Simulation summary

r²SCAN predicts that dimagnesium silicide (Mg2Si) in Fm-3m (pressurized to 6 GPa) has a wavenumber of the lowest-lying optical phonon at the Brillouin zone centre (negative if imaginary) of 295.8 cm⁻¹. GGA-PBEsol gives SrTiNb2O8 in C2/m (at the lattice parameters of SrGeNb2O8) a wavenumber of the lowest-lying optical phonon at the Brillouin zone centre (negative if imaginary) of 36.23 cm⁻¹. MACE-MPA-0 (machine-learned potential) predicts that CaTlO6Br in P312 has a wavenumber of the lowest-lying optical phonon at the Brillouin zone centre (negative if imaginary) of 35.10 cm⁻¹. r2SCAN+rVV10 gives GaGe2SbSe5 in P3m1 a wavenumber of the lowest-lying optical phonon at the Brillouin zone centre (negative if imaginary) of 20.06 cm⁻¹. SevenNet-0 (machine-learned potential) predicts that Ag2MgGeSe2Te2 in C2 has a wavenumber of the lowest-lying optical phonon at the Brillouin zone centre (negative if imaginary) of 25.78 cm⁻¹. GGA-PBEsol gives CaCu4As2 in R-3m (+6.75% shear deformation between [0001] and [1-100]) a wavenumber of the lowest-lying optical phonon at the Brillouin zone centre (negative if imaginary) of 62.78 cm⁻¹. GGA-PBEsol gives Mg2La3Sn in Cmmm a wavenumber of the lowest-lying optical phonon at the Brillouin zone centre (negative if imaginary) of 31.23 cm⁻¹. r²SCAN gives Cs2SnCl2I2 in I4/mmm a wavenumber of the lowest-lying optical phonon at the Brillouin zone centre (negative if imaginary) of -67.33 cm⁻¹. PET-OMAD-S (machine-learned potential) predicts that ordered Mg0.375Cd0.125Zn0.5Se in P3m1 has a wavenumber of the lowest-lying optical phonon at the Brillouin zone centre (negative if imaginary) of 20.00 cm⁻¹, a mean κ_lat (T = 300 K) of 5.593 W m⁻¹ K⁻¹, a κ_lat ⊥ c at room temperature of 6.645 W m⁻¹ K⁻¹, a κL along the c axis at room temperature of 3.489 W m⁻¹ K⁻¹ and a directionally averaged lattice thermal conductivity at room temperature without isotope scattering of 5.793 W m⁻¹ K⁻¹. LDA gives Al2CF2 in P-3m1 a wavenumber of the lowest-lying optical phonon at the Brillouin zone centre (negative if imaginary) of 126.1 cm⁻¹. r²SCAN gives BaCu2GeS3Se in P1 a wavenumber of the lowest-lying optical phonon at the Brillouin zone centre (negative if imaginary) of 34.97 cm⁻¹. MACE-MPA-0 (machine-learned potential) gives BeHgSn2As4 in I-42m a wavenumber of the lowest-lying optical phonon at the Brillouin zone centre (negative if imaginary) of 33.42 cm⁻¹.